Bi3TeBr7 (space group P3m1) / r²SCAN+rVV10 / volume of the unit cell (Z = 1) 388.2 Å³
Ba2P2O5 (space group P4/mmm) / PET-OMat-S (machine-learned potential) / volume of the unit cell 129.0 Å³ / number of atoms in the cell 9 / volume per atom 14.34 Å³